With r2SCAN+rVV10, we obtain for CF$_2$ (Pnma, No. 62) a bulk modulus B of 30 GPa. Calculations on CsCl-type VRu with DFT (PBEsol) yield a bulk modulus B of 276 GPa. Calculations on NaAuO$_2$ (C2/m, No. 12) with r2SCAN+rVV10 yield a bulk modulus B of 77 GPa. With DFT (PBEsol), we obtain for Co$_2$ZrSi$_2$ (I4/mmm, No. 139) (at 20 GPa) a bulk modulus B of 284 GPa. Calculations on ScAuGa (P6$_3$mc, No. 186) with PET-OMat-S (machine-learned potential) yield a bulk modulus B of 95 GPa. Measurements on BAs (F-43m) find a bulk modulus of 142 GPa (cubic, single crystal). With DFT (PBEsol), we obtain for cubic BAs (F$\bar{4}$3m, No. 216) a bulk modulus B of 141 GPa. Calculations on Sc2RuSi2 (C2/m) with DFT (PBE) yield a bulk modulus B of 122 GPa. Calculations on Sn$_3$S$_2$Se$_4$ (P3m1, No. 156) with PBE+D3(BJ) yield a bulk modulus B of 35 GPa. Calculations on La2OsIr3Si4 (C222) with DFT (PBE) yield a bulk modulus B of 149 GPa. In experiments on ZnAl2Se4 (defect chalcopyrite, I-4), the bulk modulus is 43.7 GPa (second-order Birch-Murnaghan fit, high-pressure X-ray diffraction). Calculations on defect chalcopyrite ZnAl$_2$Se$_4$ (fixed CdAl$_2$Se$_4$ cell) with DFT-LDA yield a bulk modulus B of 34 GPa. With r2SCAN+rVV10, we obtain for CeCdF6 (P42/m) a bulk modulus B of 68 GPa. Calculations on AlBN$_2$ (P$\bar{4}$m2, No. 115) with DFT (PBEsol) yield a bulk modulus B of 269 GPa. With DFT (r2SCAN), we obtain for EuMn$_2$Si$_2$ (I4/mmm, No. 139) a bulk modulus B of 73 GPa. Calculations on BInN$_2$ (I$\bar{4}$2d, No. 122) with PET-OMat-S (machine-learned potential) yield a bulk modulus B of 210 GPa. Calculations on Li$_2$Ni$_3$CuGe$_2$ (P$\bar{4}$m2, No. 115) with DFT (r2SCAN) yield a bulk modulus B of 135 GPa. Calculations on ScInAlN$_3$ (P3m1, No. 156) with PET-OMAD-S (machine-learned potential) yield a bulk modulus B of 209 GPa.